Computed values

| crystal | space group | method | unscreened intraband plasma energy [eV] | minimum principal-axis bare plasma energy ħω_p,min [eV] | lowest plasmon energy [eV] | interband threshold energy Eib [eV] | width of the transparency window above the plasmon [eV] | percentage of solar radiation absorbed by an opaque slab [%] |
|---|---|---|---|---|---|---|---|---|
| Mo₃RbSe₃ | P6₃/m, No. 176 | DFT-r2SCAN | 1.69 | 0.02 | 0.79 | 1.96 | 1.17 | 66 |